First-principles data

We ran r²SCAN+rVV10 with the gap of G0W0@r²SCAN, with independent particles on stannite-type Cu2CdGeTe4 (gap: G0W0, wavelength: 365, period: 100, width: 30, height: 150) and found that its refractive index n of the film at 365 nm is 3.18 and its film extinction coefficient at 365 nm is 1.54.
When hexagonal B2 Rh3 Sc1 [P6/mmm] is calculated with r²SCAN, the reflectivity for light of wavelength 450 nm is 42 %, the reflectivity for light of wavelength 550 nm is 45 %, the reflectivity for light of wavelength 633 nm is 51 % and the reflectivity for light of wavelength 650 nm is 52 %.
When monoclinic S6 Te1 Ti2 [C2/m] is calculated with r²SCAN+rVV10, the elastic constant C11 is 48.5 GPa, the elastic constant C12 is 18.1 GPa, the elastic constant C13 is 43.0 GPa, the elastic constant C22 is 134 GPa, the elastic constant C23 is 18.3 GPa and the elastic constant C33 is 66.0 GPa.
We ran HSE06 on rhombohedral Pb3 Se1 Sn2 Te4 [R3m] and found that its theoretical minimum direct band gap is 0.783 eV.
When tetragonal Ge1 Mo1 O8 Y2 [I-4] is calculated with r²SCAN, the Ge-site V_zz is 3.34 ×10²¹ V/m², the germanium electric field gradient (EFG) asymmetry parameter is 0.00, the absolute value of eQV_zz/h at the germanium nucleus is 15.8 MHz, the highest NQR transition frequency for Ge is 2.64 MHz, the Mo-site V_zz is 12.5 ×10²¹ V/m² and the molybdenum electric field gradient (EFG) asymmetry parameter is 0.00.
When p-type transport in tetragonal Al1 Bi1 Ni2 Zr2 [I-42d] is calculated with HSE06 + SOC, the peak thermoelectric power factor per relaxation time at 300 K is 22 ×10¹⁰ W/(m K² s), the peak thermoelectric power factor per relaxation time at 600 K is 44 ×10¹⁰ W/(m K² s) and the peak thermoelectric power factor per relaxation time at 900 K is 52 ×10¹⁰ W/(m K² s).
When tetragonal C4 Sc3 [P4/m] is calculated with r²SCAN, the atomic volume is 12.3 Å³/atom.
When Pb2MgSnSe4 [P2/m] is calculated with B1WC, the atomic volume is 25.6 Å³/atom.
We ran HSE06 + SOC on holes in SbB3O6 [C2] and found that its S at carrier concentration 1e+18 cm⁻³ and T = 600 K is 741 uV/K, its S at carrier concentration 1e+19 cm⁻³ and T = 600 K is 542 uV/K, its S at carrier concentration 1e+20 cm⁻³ and T = 600 K is 345 uV/K and its S at carrier concentration 1e+21 cm⁻³ and T = 600 K is 158 uV/K.
When a Co self-interstitial in monoclinic Co1 Nb1 O4 [C2/m] (in equilibrium with the phases into which the crystal would decompose) is calculated with r²SCAN with HSE06 band edges (remark: further charges may be stable), the formation energy ΔE_f with the Fermi level at the center of the bandgap is 1.84 eV.
We ran r²SCAN+rVV10 on BiInCl6 [C2] and found that its intralayer electron effective mass is 1.8 m0, its electron DOS effective mass is 2.5 m0, its effective density of states for electrons at T = 300 K is 1e+20 cm⁻³, its energy separation between the two lowest conduction bands is 0.23 eV, its hole effective mass is 3.3 m0 and its hole eff. mass (in-plane) is 3.5 m0.
We ran PET-OMat, anharmonic (SCPH), on a structure that the potential relaxed and DFT didn't on tetragonal Fe1 Mn3 O4 [I-42m] (temperature: 300) and found that its lattice anharmonicity σ at 300 K (SCPH with a machine-learned force field, zero-point effects omitted) is 0.32.
We ran HSE06 on tetragonal In1 Nd1 O1 Se2 [P4/nmm] (at 1.5 GPa) (remark: doubtful) and found that its theoretical bandgap energy is 1.71 eV.
When tetragonal N2 Ti1 W1 [P4/mmm] is calculated with r²SCAN, the rms Fermi velocity is 7.31 10⁵ m/s, the unscreened plasma frequency along a is 8.81 eV, the b-axis plasma frequency is 8.81 eV and the plasma frequency along the c axis is 8.26 eV.
We ran r²SCAN on tetragonal Cs2 Mg2 P1 Sb1 [P4mm] and found that its theoretical density is 3.946 g/cm3, its mean NN distance is 3.076 Å, its unit-cell parameter a is 4.722 Å, its c-axis lattice parameter is 8.817 Å and its average Cs-site bond length (13 nearest neighbors) is 3.969 Å.
When Na3MgIn3Br8 [R-3m] is calculated with r²SCAN+rVV10, the absolute value of eQV_zz/h at the magnesium nucleus is 0.169 MHz, the highest NQR transition frequency for Mg is 0.051 MHz, the In-site V_zz is -3.01 ×10²¹ V/m², the indium electric field gradient (EFG) asymmetry parameter is 0.53, the absolute value of eQV_zz/h at the indium nucleus is 56.2 MHz and the highest NQR transition frequency for In is 9.14 MHz.
When monoclinic Cs1 H3 Li2 S3 [P2_1/m] is calculated with r²SCAN, the Pugh's ductility index (B/G) is 1.94, the v_l is 3.19 km s⁻¹, the speed of sound (transverse waves) is 1.77 km s⁻¹, the average acoustic velocity is 1.97 km s⁻¹, the T_D is 217 K and the theoretical minimum κ_L is 0.51 W/(m K).
We ran r²SCAN on orthorhombic Ga1 Ge1 Rh1 [Ima2] and found that its bulk modulus B is 146 GPa.
When monoclinic Bi4 In3 Mg2 [C2/m] is calculated with r²SCAN+rVV10, the Mg-site V_zz is 1.07 ×10²¹ V/m², the magnesium electric field gradient (EFG) asymmetry parameter is 0.79, the absolute value of eQV_zz/h at the magnesium nucleus is 5.16 MHz and the highest NQR transition frequency for Mg is 1.41 MHz.
When C32H34 [P-1] is calculated with r²SCAN+rVV10, the electron DOS effective mass is 8.0 m0, the effective density of states for electrons at T = 300 K is 5.7e+20 cm⁻³, the energy separation between the two lowest conduction bands is 0.06 eV, the hole effective mass is 25 m0, the hole DOS effective mass is 15 m0 and the effective density of states in the valence band at 300 K is 1.4e+21 cm⁻³.
We ran r²SCAN+D4 on orthorhombic Ag1 Al2 Cu2 In2 [Amm2] (remark: doubtful: the cell and its end members may not have kept one structure) and found that its energy relative to the composition-weighted average of AgCu2Al4 and AgCu2In4 in their I4mm forms is 80.25 meV atom⁻¹.
We ran r²SCAN+rVV10 on R-3m As(0001) on F-43m AlP(110) (remark: this method failed a lab check: work of separation) and found that its work of separation is 0.306 J m⁻².
When tetragonal Ag1 Sn2 Y1 [P4/mmm] (on the lattice of MgYSn2) is calculated with PET-MAD-S 1.6 (machine-learned potential), the frequency of the lowest Γ-point optical mode (negative values denote imaginary frequencies) is 40.91 cm⁻¹.
When rhombohedral Hg2 Te5 Zn3 [R3m] is calculated with HSE06, the unit-cell parameter a is 4.461 Å, the c-axis lattice parameter is 54.76 Å, the theoretical density is 6.519 g/cm3 and the mean NN distance is 2.696 Å.
We ran r²SCAN+rVV10 on P63/mmc Mg(0001) on Cmcm BaPd(010) and found that its work of separation is 0.734 J m⁻², its shortest nearest-neighbor distance across the interface is 2.79 Å and its contact potential difference is 1.73 eV.
When tetragonal Rh1 Sc1 Zn2 [I4/mmm] is calculated with r²SCAN, the interband part of Im ε(ω) at a photon energy of 0.5 eV is 12, the interband part of Im ε(ω) at a photon energy of 0.75 eV is 4.8, the interband part of Im ε(ω) at a photon energy of 1 eV is 5.6, the interband part of Im ε(ω) at a photon energy of 1.25 eV is 10, the interband part of Im ε(ω) at a photon energy of 1.5 eV is 14 and the interband part of Im ε(ω) at a photon energy of 2 eV is 17.
When monoclinic C12H13ClN2O3 [P2_1] is calculated with HSE06, the theoretical E_g^dir is 4.26 eV and the theoretical energy gap including spin-orbit interaction is 4.26 eV.
We ran WC on orthorhombic Hf1 Mg1 O4 Sn1 [Imma] (remark: doubtful: it includes the strain energy of another functional's geometry) and found that its ΔH_f is -2.59 eV/atom.
We ran r²SCAN+rVV10 on tetragonal In1 La4 Te3 [I4/mmm] and found that its DOS at E_F with SOC is 0.37 per eV per atom.
When hexagonal Mo1 N4 V3 [P6_3/mmc] is calculated with r²SCAN, the bulk modulus B is 328 GPa.
We ran r²SCAN+rVV10 on a-Si:H (31 at.% H, 1.891 g/cm3) (remark: a learned potential made the glass; this method failed its lab check; its conductivities tend to be low) and found that its Allen-Feldman thermal conductivity at 300 K is 0.490 W/(m K) and its thermal diffusivity at 300 K is 0.305 mm²/s.
When a palladium disulfide (001)/germanium(110) junction, fit 2 is calculated with r²SCAN+rVV10, the work of separation is 0.508 J m⁻², the shortest nearest-neighbor distance across the interface is 2.26 Å and the interface dipole is 0.199 eV.